Simulation summary

With r2SCAN, we obtain for Nd₂MgSnO₆ [P2₁/c] a Froehlich coupling parameter of the electron polaron of 1.92, an electron polaron binding energy of 127 meV, a polaron effective mass m*p (electron) of 0.72 mₑ and an averaged LO-phonon energy ELO of 65 meV.

Calculations on Sr4Hf3SnO12 [P-1] with r2SCAN yield a Froehlich coupling parameter of the electron polaron of 2.03, an electron polaron binding energy of 141 meV, a polaron effective mass m*p (electron) of 0.67 mₑ and an averaged LO-phonon energy ELO of 68 meV.

With r2SCAN, we obtain for ZnGeN₂ [P2₁/c] a Froehlich coupling parameter of the electron polaron of 0.514, an electron polaron binding energy of 40 meV, a polaron effective mass m*p (electron) of 0.22 mₑ, a hole Fröhlich parameter αh of 1.79 and a polaronic binding energy of a hole of 140 meV.

Calculations on ordered Mg₀.₂Cd₀.₈Se [I4̄] with r2SCAN+rVV10 and r2SCAN yield a Froehlich coupling parameter of the electron polaron of 0.485, an electron polaron binding energy of 13 meV, a polaron effective mass m*p (electron) of 0.14 mₑ, a hole Fröhlich parameter αh of 1.20, a polaronic binding energy of a hole of 32 meV and an effective mass of the hole polaron of 1.1 mₑ.

With r2SCAN+rVV10 and r2SCAN, we obtain for K₂AgBi [Cmcm] a Froehlich coupling parameter of the electron polaron of 0.716, an electron polaron binding energy of 9.5 meV, a polaron effective mass m*p (electron) of 0.25 mₑ, a hole Fröhlich parameter αh of 1.84, a polaronic binding energy of a hole of 25 meV and an effective mass of the hole polaron of 2.1 mₑ.

With r2SCAN, we obtain for LiYMo2O8 [P-1] a Froehlich coupling parameter of the electron polaron of 11.2 and an averaged LO-phonon energy ELO of 59 meV.

Calculations on ZnSiAsP [Cc] with r2SCAN yield a Froehlich coupling parameter of the electron polaron of 0.157, an electron polaron binding energy of 6.9 meV, a polaron effective mass m*p (electron) of 0.37 mₑ, a hole Fröhlich parameter αh of 0.143 and a polaronic binding energy of a hole of 6.2 meV.

With r2SCAN+rVV10 and r2SCAN, we obtain for K2NiF4-type Cs₂CdCl₄ [I4/mmm] a Froehlich coupling parameter of the electron polaron of 3.84, an electron polaron binding energy of 86 meV, a polaron effective mass m*p (electron) of 1.3 mₑ, a hole Fröhlich parameter αh of 5.41, a polaronic binding energy of a hole of 125 meV and an averaged LO-phonon energy ELO of 21 meV.

With r2SCAN, we obtain for Ba₄Zn₃F₁₄ [P6̄2m] a Froehlich coupling parameter of the electron polaron of 4.81, an electron polaron binding energy of 196 meV, a polaron effective mass m*p (electron) of 2.1 mₑ, a hole Fröhlich parameter αh of 41.9 and an averaged LO-phonon energy ELO of 38 meV.

Calculations on GaSe [C2/m] with r2SCAN+rVV10 and r2SCAN yield a Froehlich coupling parameter of the electron polaron of 0.380, an electron polaron binding energy of 11 meV, a polaron effective mass m*p (electron) of 0.24 mₑ and an averaged LO-phonon energy ELO of 29 meV.

With r2SCAN, we obtain for β-SnF₂ a Froehlich coupling parameter of the electron polaron of 4.16, an electron polaron binding energy of 167 meV, a polaron effective mass m*p (electron) of 2.2 mₑ, a hole Fröhlich parameter αh of 5.74 and an averaged LO-phonon energy ELO of 38 meV.

With r2SCAN, we obtain for K₂ZrGe₂O₇ [C2/c] a Froehlich coupling parameter of the electron polaron of 2.63, an electron polaron binding energy of 158 meV, a polaron effective mass m*p (electron) of 0.86 mₑ, a hole Fröhlich parameter αh of 8.01 and an averaged LO-phonon energy ELO of 58 meV.

With r2SCAN, we obtain for Bi(BF₄)₃ [P6₃/m] a Froehlich coupling parameter of the electron polaron of 10.4 and an averaged LO-phonon energy ELO of 48 meV.

With r2SCAN, we obtain for MgZn2SeO6 [C2/c] a Froehlich coupling parameter of the electron polaron of 1.49, an electron polaron binding energy of 95 meV, a polaron effective mass m*p (electron) of 0.43 mₑ and an averaged LO-phonon energy ELO of 63 meV.

Calculations on ZnBeTe₂ [P4̄m2] with r2SCAN+rVV10 and r2SCAN yield a Froehlich coupling parameter of the electron polaron of 0.327, an electron polaron binding energy of 11 meV, a polaron effective mass m*p (electron) of 0.31 mₑ, a hole Fröhlich parameter αh of 0.373, a polaronic binding energy of a hole of 13 meV and an effective mass of the hole polaron of 0.40 mₑ.

With r2SCAN, we obtain for LaScTeO₆ [P3̄1c] a Froehlich coupling parameter of the electron polaron of 3.13, an electron polaron binding energy of 195 meV, a polaron effective mass m*p (electron) of 1.8 mₑ, a hole Fröhlich parameter αh of 5.52 and an averaged LO-phonon energy ELO of 60 meV.

Calculations on YPSe₃S [P1̄] with r2SCAN+rVV10 and r2SCAN yield a Froehlich coupling parameter of the electron polaron of 1.15, an electron polaron binding energy of 31 meV, a polaron effective mass m*p (electron) of 0.96 mₑ and an averaged LO-phonon energy ELO of 27 meV.

With r2SCAN, we obtain for CdZn₂S₃ [Cc] a Froehlich coupling parameter of the electron polaron of 0.554, an electron polaron binding energy of 22 meV, a polaron effective mass m*p (electron) of 0.20 mₑ, a hole Fröhlich parameter αh of 1.18, a polaronic binding energy of a hole of 47 meV and an effective mass of the hole polaron of 0.98 mₑ.

Calculations on Bi2GeO5 [C2/c] with r2SCAN yield a Froehlich coupling parameter of the electron polaron of 2.93, an electron polaron binding energy of 136 meV, a polaron effective mass m*p (electron) of 1.4 mₑ and an averaged LO-phonon energy ELO of 44 meV.

With r2SCAN, we obtain for BaGa₄Sb₂O₁₂ [I4/m] a Froehlich coupling parameter of the electron polaron of 1.88, an electron polaron binding energy of 108 meV, a polaron effective mass m*p (electron) of 0.46 mₑ, a hole Fröhlich parameter αh of 5.25, a polaronic binding energy of a hole of 319 meV and an effective mass of the hole polaron of 12 mₑ.

With r2SCAN, we obtain for Cu2MgSiSe3S [Cm] a Froehlich coupling parameter of the electron polaron of 0.294, an electron polaron binding energy of 11 meV, a polaron effective mass m*p (electron) of 0.20 mₑ, a hole Fröhlich parameter αh of 0.615, a polaronic binding energy of a hole of 24 meV and an effective mass of the hole polaron of 0.98 mₑ.

Calculations on YF3 [P63/m] with r2SCAN yield a Froehlich coupling parameter of the electron polaron of 5.99, a hole Fröhlich parameter αh of 7.74 and an averaged LO-phonon energy ELO of 59 meV.

With r2SCAN+rVV10 and r2SCAN, we obtain for LiBrO₄·3H₂O [P6₃mc] a Froehlich coupling parameter of the electron polaron of 3.22, an electron polaron binding energy of 220 meV, a polaron effective mass m*p (electron) of 1.8 mₑ, a hole Fröhlich parameter αh of 9.98 and an averaged LO-phonon energy ELO of 65 meV.

With r2SCAN, we obtain for corundum-type Mg4Ta2O9 [P-3c1] a Froehlich coupling parameter of the electron polaron of 2.95, an electron polaron binding energy of 257 meV, a polaron effective mass m*p (electron) of 2.6 mₑ and an averaged LO-phonon energy ELO of 84 meV.